Task: estimate the r2SCAN meta-GGA result for tetragonal Ca2GeRh4Sn3 (space group P-4m2, tetragonal).
Answer: E_f -0.65 eV per atom

Task: estimate the DFT-LDA result for Pt7Co (space group I4/mmm) (remark: not the ground state).
Answer: E_f 0.00 eV per atom

Task: estimate the DFT-LDA result for trigonal In3N6Sc2Y (space group P3m1, trigonal) (remark: doubtful: it includes the strain energy of another functional's geometry).
Answer: E_f -1.08 eV per atom

Task: estimate the r2SCAN+rVV10 result for Cs5Se3 (space group I4/m).
Answer: E_f -1.28 eV per atom

Task: estimate the r2SCAN meta-GGA result for EuZnSbF (space group P4/nmm).
Answer: E_f -1.92 eV per atom

Q: What does r2SCAN+rVV10 give for trigonal Cl6CsKZr (space group P-31c, trigonal)?
A: The E_f is -2.28 eV per atom.

Task: estimate the r2SCAN meta-GGA result for half-Heusler LuPdBi (space group F-43m).
Answer: E_f -0.96 eV per atom

Q: What does LAK give for cubic GeRhV (space group F-43m, cubic)?
A: The E_f is -0.45 eV per atom.